Compound  Symmetry  Functional  Result
Tb2CdGe2  P4/mbm  r2SCAN meta-GGA  plasma energy 2.89 eV; √⟨v_F²⟩ 4.95 ×10⁵ m/s; interconnect figure of merit ρλ 30.7 ×10⁻¹⁶ Ω m²; lowest plasma frequency ω_p 2.60 eV; largest principal plasma frequency 3.41 eV; ρλ along the most favorable axis 20.6 ×10⁻¹⁶ Ω m²
LaPt2Al9  I41/amd  r2SCAN meta-GGA  width of the hyperbolic frequency range 0.00 eV; mean interband ε″ (800–2500 nm) 62
Ba4P2S  Fd-3m  r²SCAN+rVV10  energy above hull (E_hull) 153 meV per atom; cohesion energy 4.20 eV atom⁻¹; mass density 3.65 g/cc
Co5Ni3  I-4m2  r2SCAN meta-GGA  400–700 nm absorption cross section per volume of a sphere in water in the small-particle limit 13 μm²/μm³; 700–1350 nm absorption cross section per volume of a sphere in water in the small-particle limit 3.6 μm²/μm³